PET-OMat-S+D3(BJ) (machine-learned potential) run on C16H8N2 [P-1] finished: cell volume (26 atoms) = 261.1 Å³
r²SCAN run on Ti5Ge2As2 [Cmce] finished: cell volume = 582.8 Å³, number of atoms in the cell = 36
PBE+D3(BJ) run on In4Se3S [R3m] finished: cell volume (hexagonal axes) = 684.9 Å³, number of formula units Z = 3
DFT-LDA run on Ge4C [Imma] finished: cell volume = 367.1 Å³, number of atoms in the cell = 20
r2SCAN+rVV10 run on wurtz-stannite MgCu2SiS4 finished: cell volume (Z = 2) = 295.0 Å³
SCAN run on KNN [Pmm2] finished: cell volume (10 atoms) = 129.5 Å³
DFT-LDA run on HgCd3Te4 [R3m] finished: cell volume (hexagonal axes) = 807.4 Å³, number of formula units Z = 3
DFT-LDA run on MgB2TiO6 [R-3] finished: cell volume (hexagonal axes, 30 atoms) = 264.0 Å³
GGA-PBEsol run on AuAg [R-3m] finished: cell volume (hexagonal axes, Z = 3) = 100.6 Å³
r2SCAN+D3(BJ) run on TiMoS2Te2 [P3m1] finished: cell volume = 133.7 Å³, number of formula units Z = 1
r2SCAN+U run on WNiF6 [R-3] finished: cell volume (hexagonal axes) = 307.4 Å³, number of formula units Z = 3
HSE run on Ti2GeO [R3m] finished: cell volume (hexagonal axes) = 150.9 Å³, number of atoms in the cell = 12